First-principles data

Formula & Space group & Theory & Result \\
\hline
tetragonal Ti$_3$Zn$_2$In & No. 123 & r²SCAN & conventional cell volume 100.0 Å³; number of formula units Z 1 \\
trigonal PaPtP & No. 156 & r²SCAN & conventional cell volume (3 atoms) 57.39 Å³; volume per atom 19.13 Å³ \\
trigonal Ga$_2$AlAs$_3$ & No. 156 & PBE & conventional cell volume (6 atoms) 143.1 Å³ \\
aluminium arsenide & - & PBE+D3(BJ) & conventional cell volume 182.1 Å³; number of formula units Z 4 \\